Simulation summary

## KAlSiO4 (space group I-4)
r2SCAN results
electron effective mass: 0.51 m_e

## Cs2SiS3 (space group C2/m)
PBEsol results
electron effective mass: 1.50 m_e